Task: estimate the PET-OMat-S (machine-learned potential) result for Zr2TiBi (Cmcm) (remark: doubtful: it relaxed to a cell whose proportions differ from the given one's by over 8%).
Answer: unit cell volume 370.1 Å³ and number of formula units Z 4